* InGa3P2Bi2 (Pm): r2SCAN meta-GGA volume of the conventional unit cell (8 atoms) 214.9 Å³
* Sn₄SF₆ (R3): r2SCAN+rVV10 volume of the unit cell (hexagonal axes, 33 atoms) 620.7 Å³, volume per atom 18.81 Å³
* TiSnSrBaO₆ (Pmm2): DFT-LDA unit cell volume 126.7 Å³, number of atoms in the cell 10
* Ga₂In₂LuN₅ (Imm2): DFT-LDA volume of the unit cell 271.4 Å³, number of atoms in the cell 20, volume per atom 13.57 Å³
* Zr₃CN (R3m): DFT (PBEsol) unit cell volume (hexagonal axes, 15 atoms) 221.0 Å³
* CuCa₂O₂Cl₂ (I4/mmm): MACE-MPA-0 (machine-learned potential) unit cell volume 237.2 Å³, number of atoms in the cell 14, volume per atom 16.94 Å³
* ThK₂F₆ (Immm): r2SCAN meta-GGA volume of the unit cell (Z = 2) 316.8 Å³, volume per atom 17.60 Å³
* AgSbO₃ (C2/m): SCAN volume of the conventional unit cell 285.0 Å³, number of formula units Z 4
* CuSnSb2 (I-42d): r2SCAN+SOC unit-cell volume (Z = 4) 472.4 Å³
* Si₃As₂Se₃ (R3̄m): r2SCAN+rVV10 cell volume (hexagonal axes) 510.2 Å³, number of atoms in the cell 24
* pyrite-type RuO₂: MACE-MPA-0 (machine-learned potential) cell volume V (12 atoms) 120.3 Å³, volume per atom 10.03 Å³
* Cu2MoO5 (C2/m): r2SCAN+U cell volume 371.2 Å³, number of formula units Z 4, volume per atom 11.60 Å³
* Al₃Ga₂InP₆ (Cm): GFN1-xTB (tight binding) conventional cell volume 538.0 Å³, number of formula units Z 2
* 2H-MoS₂ (P6₃/mmc): rev-vdW-DF2 cell volume 108.4 Å³, number of formula units Z 2
* PdHf₂Si₂ (C2/m): SOGGA11 unit cell volume (20 atoms) 344.0 Å³, volume per atom 17.20 Å³
* Sc4Ge2O4Te (I4/mmm): r2SCAN meta-GGA unit cell volume (22 atoms) 349.8 Å³
* Ni₅SrP₂ (Immm): PET-OMat-S (machine-learned potential) volume of the unit cell (16 atoms) 222.0 Å³, volume per atom 13.87 Å³
* Cr₅B (Pmmn): r2SCAN meta-GGA unit cell volume (Z = 4) 271.2 Å³
* WHfO₅ (Pnma): r2SCAN+rVV10 conventional cell volume (28 atoms) 358.4 Å³
* Sn₂GeSi (I4̄2d): DFT-LDA unit cell volume 438.3 Å³, number of formula units Z 4
* Sn₂SbNbO₆ (Pmm2): r2SCAN meta-GGA volume of the unit cell 150.5 Å³, number of formula units Z 1
* V₂TaC₂ (Cmc2₁): DFT (PBEsol) cell volume V 210.2 Å³, number of atoms in the cell 20, volume per atom 10.51 Å³
* InAg₇ (Fmmm): r2SCAN meta-GGA unit cell volume (Z = 4) 569.5 Å³, volume per atom 17.80 Å³
* rock-salt GeTe: DFT (PBE) conventional cell volume (Z = 4) 216.2 Å³
* Ge₂Si (Cmcm): r2SCAN meta-GGA conventional cell volume 560.6 Å³, number of atoms in the cell 24
* Ga₂ZnLa₃ (P4/mmm): DFT (PBEsol) unit cell volume 152.3 Å³, number of formula units Z 1, volume per atom 25.38 Å³
* K₂Sr₂AsPO₈ (Amm2): r2SCAN meta-GGA unit cell volume 440.1 Å³, number of formula units Z 2, volume per atom 15.72 Å³
* SnKAs (P6₃mc): r2SCAN meta-GGA unit cell volume (Z = 2) 190.0 Å³
* Pt₃Ti₅ (P4/mmm): r2SCAN meta-GGA volume of the unit cell 126.9 Å³, number of atoms in the cell 8
* Ti₂B (Cmcm): r2SCAN meta-GGA volume of the unit cell 155.8 Å³, number of formula units Z 4
* Sc6ON4 (C2/m): OFR2 unit cell volume (22 atoms) 271.3 Å³
* HfBr₂Cl₂ (P2/c): r2SCAN+rVV10 unit cell volume 297.3 Å³, number of formula units Z 2